Simulation summary

DFT-r2SCAN predicts that hexagonal MgMn6Sn4As2 (space group P6/mmm) has a magnetic moment of 0.00 μB per formula unit.

r2SCAN+rVV10 predicts that cubic KLi3TiS4 (space group P-43m) has a magnetic moment of 0.00 μB per formula unit.

optB88-vdW gives orthorhombic CoNiAgIr (space group Pmm2) (remark: another spin order may be lower) a magnetic moment of 2.66 μB per formula unit.

r2SCAN+U gives triclinic FeTi3Sn2(PO4)6 (space group P1) a magnetic moment of 4.00 μB per formula unit.

r2SCAN+U predicts that CaHoV2O6 (space group P21) (remark: 4f moments left out; the magnetic order is undecided) has a magnetic moment of 3.0 μB per formula unit.

DFT-PBEsol gives Zr2VAl3 (space group R-3m) a magnetic moment of 0.00 μB per formula unit.

DFT-r2SCAN gives hexagonal Nd3ZrSb5 (space group P63/mcm) (remark: 4f moments left out) a magnetic moment of 0.00 μB per formula unit.

r2SCAN+rVV10 predicts that orthorhombic FeOCl·2H2O (space group Cmc21) has a magnetic moment of 0.00 μB per formula unit.

DFT-r2SCAN predicts that Rb2FeVO5 (space group P21) has a magnetic moment of 0.00 μB per formula unit.

DFT-r2SCAN gives cubic NaSrPd6Si (space group F-43m) a magnetic moment of 0.00 μB per formula unit.

DFT-r2SCAN gives FePt6Pd (space group I4/mmm) a magnetic moment of 0.00 μB per formula unit.

DFT-PBE predicts that tetragonal La2NiO4 (space group I4/mmm) (remark: other calculations of this phase find no net moment) has a magnetic moment of 0.81 μB per formula unit.

r2SCAN+rVV10 predicts that rhombohedral Pt3Te8 (space group R-3) has a magnetic moment of 0.00 μB per formula unit.

DFT-r2SCAN predicts that tetragonal LuFe2B2 (space group I4/mmm) has a magnetic moment of 3.32 μB per formula unit.

DFT-r2SCAN predicts that CePa4 (space group P4/nmm) has a magnetic moment of 0.00 μB per formula unit.

DFT-PBEsol predicts that LaY2Mn4Sn4 (space group Immm) (remark: another spin order may be lower) has a magnetic moment of 12.47 μB per formula unit.